First-principles data

Crystal, Symmetry, Case, Theory, Tensile surface stress τ averaged over in-plane directions [N/m]
Er-Cu-Sn compound ErCuSn, P6_3/mmc, "(21-30) slab, outermost layer Cu (out of CuSn), subsurface Sn (out of CuSn) and 2 Er", r2SCAN meta-GGA, 0.4